{"formula": "SrPuO2I", "sg": "P21/m, No. 11", "xc": "r2SCAN+rVV10", "electron density of states mass [m_e]": 28, "effective density of conduction states at 300 K [per cm³]": 3.7e+21, "distance to the next conduction band of its spin [eV]": 0.00, "hole density of states mass [m_e]": 31, "effective density of valence states at 300 K [per cm³]": 4.2e+21, "distance to the next valence band of its spin [eV]": 0.00}
{"formula": "Cs2HBO2", "sg": "Cmc21, No. 36", "xc": "DFT-r2SCAN", "electron density of states mass [m_e]": 2.8, "effective density of conduction states at 300 K [per cm³]": 1.2e+20, "distance to the next conduction band [eV]": 0.20, "hole mass [m_e]": 14, "hole density of states mass [m_e]": 13, "effective density of valence states at 300 K [per cm³]": 1.2e+21}
{"formula": "gamma-lithium beryllium silicate", "xc": "DFT-r2SCAN", "electron density of states mass [m_e]": 0.58, "effective density of conduction states at 300 K [per cm³]": 1.1e+19, "distance to the next conduction band [eV]": 2.67, "hole mass [m_e]": 2.7, "hole density of states mass [m_e]": 2.6, "effective density of valence states at 300 K [per cm³]": 1e+20}
{"formula": "Li4NdTm3Se8", "sg": "R-3m, No. 166", "xc": "DFT-r2SCAN", "electron density of states mass [m_e]": 0.92, "effective density of conduction states at 300 K [per cm³]": 2.2e+19, "distance to the next conduction band [eV]": 0.00, "hole mass [m_e]": 0.78, "hole density of states mass [m_e]": 2.2, "effective density of valence states at 300 K [per cm³]": 8.2e+19}
{"formula": "K3Hg2ZnF9", "sg": "P-3m1", "xc": "DFT-r2SCAN", "electron density of states mass [m_e]": 0.44, "effective density of conduction states at 300 K [per cm³]": 7.3e+18, "distance to the next conduction band [eV]": 2.66, "hole mass [m_e]": 1.0, "hole density of states mass [m_e]": 6.8, "effective density of valence states at 300 K [per cm³]": 4.5e+20}
{"formula": "GdCoH3", "sg": "Cmcm, No. 63", "xc": "DFT-r2SCAN", "electron density of states mass [m_e]": 1.1, "effective density of conduction states at 300 K [per cm³]": 3e+19, "distance to the next conduction band of its spin [eV]": 0.00, "hole mass [m_e]": 3.2, "hole density of states mass [m_e]": 5.6, "effective density of valence states at 300 K [per cm³]": 3.4e+20}
{"formula": "Na3NpO4(OH)2·6H2O", "sg": "C2/c, No. 15", "xc": "r2SCAN+rVV10", "electron density of states mass [m_e]": 41, "effective density of conduction states at 300 K [per cm³]": 6.5e+21, "distance to the next conduction band [eV]": 0.00, "hole mass [m_e]": 25, "hole mass within layers [m_e]": 21, "hole density of states mass [m_e]": 16}
{"formula": "Cu2ZnB2O6", "sg": "P21/c, No. 14", "xc": "DFT-r2SCAN", "electron density of states mass [m_e]": 18, "effective density of conduction states at 300 K [per cm³]": 1.9e+21, "distance to the next conduction band of its spin [eV]": 0.00, "hole mass [m_e]": 5.6, "hole density of states mass [m_e]": 9.0, "effective density of valence states at 300 K [per cm³]": 6.8e+20}
{"formula": "LaCuSnSe3", "sg": "Cmcm", "xc": "r2SCAN+rVV10", "electron density of states mass [m_e]": 1.7, "effective density of conduction states at 300 K [per cm³]": 5.5e+19, "distance to the next conduction band [eV]": 0.00, "hole mass [m_e]": 1.2, "hole density of states mass [m_e]": 2.1, "effective density of valence states at 300 K [per cm³]": 7.6e+19}
{"formula": "C13H10O3", "sg": "P-1, No. 2", "xc": "r2SCAN+rVV10", "electron density of states mass [m_e]": 11, "effective density of conduction states at 300 K [per cm³]": 9.5e+20, "distance to the next conduction band [eV]": 0.01, "hole mass [m_e]": 8.2, "hole density of states mass [m_e]": 12, "effective density of valence states at 300 K [per cm³]": 9.9e+20}
{"formula": "Na3WN3", "sg": "Cc, No. 9", "xc": "DFT-r2SCAN", "electron density of states mass [m_e]": 0.88, "effective density of conduction states at 300 K [per cm³]": 2.1e+19, "distance to the next conduction band [eV]": 0.65, "hole mass [m_e]": 5.4, "hole density of states mass [m_e]": 5.4, "effective density of valence states at 300 K [per cm³]": 3.2e+20}
{"formula": "Ta4S9Br8", "sg": "I4mm, No. 107", "xc": "r2SCAN+rVV10", "electron density of states mass [m_e]": 7.8, "effective density of conduction states at 300 K [per cm³]": 5.5e+20, "distance to the next conduction band [eV]": 0.00, "hole mass [m_e]": 4.7, "hole density of states mass [m_e]": 6.1, "effective density of valence states at 300 K [per cm³]": 3.8e+20}